With GW (G0W0 from r2SCAN), we obtain for Hg3ZnS4 [P-43m] a calculated band gap of 0.93 eV.
Calculations on LaCeO₂I₂ [P4mm] with r2SCAN+rVV10 yield a net moment of 0.17 μB per atom.